First-principles data

SCAN+rVV10 predicts that CoRh2Zn (space group P4/mmm) has a net magnetic moment of 3.54 μB per formula unit.
r2SCAN+rVV10 predicts that monoclinic ZrRhSbSe₅ (space group C2/m) has a total spin moment of 0.00 μB/formula unit.
r2SCAN+rVV10 gives tetragonal LaI₂ (space group I4/mmm) a net moment of 0.00 μB per formula unit.
LDA gives Ta3Al (space group Cmcm) a magnetic moment per formula unit of 0.00 μB.
WC gives tetragonal Mn₃CuSr₂P₄ (space group P4̄m2) (remark: another spin order may be lower) a total magnetic moment per formula unit of 11.27 μB.
r2SCAN predicts that rhombohedral Fe₄B₃C₃O₁₅ (space group R3) (remark: another spin order may be lower) has a total spin moment per formula unit of 0.62 μB.
HSE06 gives B20 MnSi a net moment per formula unit of 2.61 μB.
r2SCAN gives hexagonal ScCuS₂ (space group P6₃/mmc) a total magnetic moment per formula unit of 0.00 μB.